Calculations on Bi4CdS7 [Cm] with r2SCAN+rVV10 yield a number of electrons in occupied 6s states per Bi atom of 2.0, a normalized first moment of the occupied Bi 6s projected density of states about the VBM of -10.07 eV, a number of electrons in occupied 6p states per Bi atom of 2.2, a number of electrons in occupied 4d states per Cd atom of 10, a normalized first moment of the occupied Cd 4d projected density of states about the VBM of -7.96 eV and a number of electrons in occupied 3p states per S atom of 4.7.
Calculations on Sc2InSn3 [I41/amd] with r²SCAN yield a number of electrons in occupied 5s states per Sn atom of 1.4, a centre of gravity of the occupied Sn 5s states with respect to the Fermi energy of -7.25 eV, a number of electrons in occupied 5p states per Sn atom of 2.8 and a centre of gravity of the occupied Sn 5p states with respect to the Fermi energy of -2.84 eV.
Calculations on C16H15N3O2 [P-1] with r2SCAN+rVV10 yield a number of electrons in occupied 2p states per C atom of 2.7, a normalized first moment of the occupied C 2p projected density of states about the VBM of -5.70 eV, a number of electrons in occupied 1s states per H atom of 0.6, a normalized first moment of the occupied H 1s projected density of states about the VBM of -6.23 eV, a number of electrons in occupied 2p states per O atom of 4.6 and a normalized first moment of the occupied O 2p projected density of states about the VBM of -4.16 eV.
Calculations on Sc2V4Zn3N3 [C2/c] with r²SCAN yield a number of electrons in occupied 2p states per N atom of 4.1 and a centre of gravity of the occupied N 2p states with respect to the Fermi energy of -5.80 eV.
With r²SCAN, we obtain for Mo2MnB2 [P4/mbm] a number of electrons in occupied 4d states per Mo atom of 5.2, a centre of gravity of the occupied Mo 4d states with respect to the Fermi energy of -3.46 eV, a number of electrons in occupied 3d states per Mn atom of 5.6, a centre of gravity of the occupied Mn 3d states with respect to the Fermi energy of -2.72 eV, a number of electrons in occupied 2p states per B atom of 2.5 and a centre of gravity of the occupied B 2p states with respect to the Fermi energy of -4.62 eV.
Calculations on ordered Sr0.5Ca0.5Ge [Pmc2_1] with r²SCAN yield a number of electrons in occupied 4s states per Ge atom of 1.6, a centre of gravity of the occupied Ge 4s states with respect to the Fermi energy of -8.61 eV, a number of electrons in occupied 4p states per Ge atom of 3.6 and a centre of gravity of the occupied Ge 4p states with respect to the Fermi energy of -2.51 eV.
With r²SCAN, we obtain for CoRuRh2 [P4/mmm] a number of electrons in occupied 3d states per Co atom of 7.6, a centre of gravity of the occupied Co 3d states with respect to the Fermi energy of -3.01 eV, a number of electrons in occupied 4d states per Ru atom of 7.1, a centre of gravity of the occupied Ru 4d states with respect to the Fermi energy of -3.17 eV, a number of electrons in occupied 4d states per Rh atom of 8.2 and a centre of gravity of the occupied Rh 4d states with respect to the Fermi energy of -3.18 eV.
With r²SCAN, we obtain for FrH5I2O6F4 [P2_1/c] a number of electrons in occupied 1s states per H atom of 0.4, a normalized first moment of the occupied H 1s projected density of states about the VBM of -7.27 eV, a number of electrons in occupied 5p states per I atom of 2.1, a normalized first moment of the occupied I 5p projected density of states about the VBM of -4.88 eV, a number of electrons in occupied 2p states per O atom of 4.9 and a normalized first moment of the occupied O 2p projected density of states about the VBM of -2.65 eV.
With r²SCAN, we obtain for Ba2Mg9In3 [C2/c] a number of electrons in occupied 5p states per Ba atom of 6.0, a centre of gravity of the occupied Ba 5p states with respect to the Fermi energy of -13.88 eV, a number of electrons in occupied 5s states per In atom of 1.6, a centre of gravity of the occupied In 5s states with respect to the Fermi energy of -5.67 eV, a number of electrons in occupied 5p states per In atom of 3.9 and a centre of gravity of the occupied In 5p states with respect to the Fermi energy of -1.90 eV.
With r2SCAN+rVV10, we obtain for C14H28N2O4 [P-1] a number of electrons in occupied 2p states per N atom of 3.9 and a normalized first moment of the occupied N 2p projected density of states about the VBM of -6.58 eV.
With r2SCAN+rVV10, we obtain for MgTe [Fm-3m] a number of electrons in occupied 5s states per Te atom of 1.9, a normalized first moment of the occupied Te 5s projected density of states about the VBM of -10.58 eV, a number of electrons in occupied 5p states per Te atom of 5.3 and a normalized first moment of the occupied Te 5p projected density of states about the VBM of -2.15 eV.
Calculations on La2Cu2AsO2Te [P4mm] with r²SCAN yield a number of electrons in occupied 4s states per As atom of 1.7, a centre of gravity of the occupied As 4s states with respect to the Fermi energy of -10.88 eV, a number of electrons in occupied 4p states per As atom of 4.1, a centre of gravity of the occupied As 4p states with respect to the Fermi energy of -2.67 eV, a number of electrons in occupied 2p states per O atom of 4.7 and a centre of gravity of the occupied O 2p states with respect to the Fermi energy of -3.71 eV.
With r²SCAN, we obtain for ScNb6Sn6 [P6/mmm] a number of electrons in occupied 5p states per Sn atom of 2.7 and a centre of gravity of the occupied Sn 5p states with respect to the Fermi energy of -2.83 eV.
With r²SCAN, we obtain for K2LiAsO4 [C2/m] a number of electrons in occupied 3p states per K atom of 6.0, a normalized first moment of the occupied K 3p projected density of states about the VBM of -11.50 eV, a number of electrons in occupied 4s states per As atom of 0.5, a normalized first moment of the occupied As 4s projected density of states about the VBM of -7.36 eV, a number of electrons in occupied 4p states per As atom of 1.2 and a normalized first moment of the occupied As 4p projected density of states about the VBM of -3.84 eV.
Calculations on Mg4RhPt [C2/m] with r²SCAN yield a number of electrons in occupied 4d states per Rh atom of 8.9, a centre of gravity of the occupied Rh 4d states with respect to the Fermi energy of -2.26 eV, a number of electrons in occupied 5d states per Pt atom of 9.5 and a centre of gravity of the occupied Pt 5d states with respect to the Fermi energy of -3.49 eV.
Calculations on La5Ga2Bi [I4/mcm] with r²SCAN yield a number of electrons in occupied 4p states per Ga atom of 2.1, a centre of gravity of the occupied Ga 4p states with respect to the Fermi energy of -1.16 eV, a number of electrons in occupied 6s states per Bi atom of 1.6, a centre of gravity of the occupied Bi 6s states with respect to the Fermi energy of -10.93 eV, a number of electrons in occupied 6p states per Bi atom of 3.7 and a centre of gravity of the occupied Bi 6p states with respect to the Fermi energy of -2.57 eV.
Calculations on Rb4Ce3BiS8 [R-3m] with r2SCAN+rVV10 yield a number of electrons in occupied 4p states per Rb atom of 6.0, a normalized first moment of the occupied Rb 4p projected density of states about the VBM of -11.86 eV, a number of electrons in occupied 5d states per Ce atom of 1.7, a number of electrons in occupied 4f states per Ce atom of 1.2, a normalized first moment of the occupied Ce 4f projected density of states about the VBM of -0.31 eV and a number of electrons in occupied 6s states per Bi atom of 2.0.
With r²SCAN, we obtain for La4Cu3Ge [Pmm2] a number of electrons in occupied 5d states per La atom of 2.3, a centre of gravity of the occupied La 5d states with respect to the Fermi energy of -1.63 eV, a number of electrons in occupied 4f states per La atom of 0.1, a centre of gravity of the occupied La 4f states with respect to the Fermi energy of -1.33 eV, a number of electrons in occupied 3d states per Cu atom of 9.7 and a centre of gravity of the occupied Cu 3d states with respect to the Fermi energy of -3.20 eV.
With r²SCAN, we obtain for RbScAs2O7 [P2_1/c] a number of electrons in occupied 4p states per Rb atom of 6.0, a normalized first moment of the occupied Rb 4p projected density of states about the VBM of -8.19 eV, a number of electrons in occupied 3d states per Sc atom of 1.1, a normalized first moment of the occupied Sc 3d projected density of states about the VBM of -2.71 eV, a number of electrons in occupied 4s states per As atom of 0.5 and a normalized first moment of the occupied As 4s projected density of states about the VBM of -8.23 eV.
Calculations on Cd2MnSbO6 [C2/m] with r2SCAN+U yield a number of electrons in occupied 4d states per Cd atom of 9.9, a normalized first moment of the occupied Cd 4d projected density of states about the VBM of -6.69 eV, a number of electrons in occupied 3d states per Mn atom of 4.9, a normalized first moment of the occupied Mn 3d projected density of states about the VBM of -3.36 eV, a number of electrons in occupied 5s states per Sb atom of 0.7 and a normalized first moment of the occupied Sb 5s projected density of states about the VBM of -8.34 eV.
Calculations on ordered VFe2Ge0.5Si0.5 [P4/mmm] with r²SCAN yield a number of electrons in occupied 4p states per Ge atom of 3.3, a centre of gravity of the occupied Ge 4p states with respect to the Fermi energy of -4.92 eV, a number of electrons in occupied 3p states per Si atom of 3.2 and a centre of gravity of the occupied Si 3p states with respect to the Fermi energy of -4.85 eV.
With r2SCAN+rVV10, we obtain for C9H15GdO12 [Cc] a number of electrons in occupied 5d states per Gd atom of 1.1, a normalized first moment of the occupied Gd 5d projected density of states about the VBM of -4.10 eV, a number of electrons in occupied 4f states per Gd atom of 7.0, a normalized first moment of the occupied Gd 4f projected density of states about the VBM of -2.65 eV, a number of electrons in occupied 1s states per H atom of 0.4 and a normalized first moment of the occupied H 1s projected density of states about the VBM of -6.59 eV.
With r²SCAN, we obtain for Y6MnSn2S14 [P3] a number of electrons in occupied 3p states per S atom of 4.8 and a normalized first moment of the occupied S 3p projected density of states about the VBM of -2.73 eV.
With r2SCAN+rVV10, we obtain for KAgTeCl6 [P312] a number of electrons in occupied 5p states per Te atom of 2.6, a number of electrons in occupied 3p states per Cl atom of 5.5 and a normalized first moment of the occupied Cl 3p projected density of states about the VBM of -2.49 eV.